Calculated properties

PET-OMat-S (machine-learned potential) run on VNbO4 (space group Cmmm) finished: energy relative to the Pc structure = 15.65 meV/atom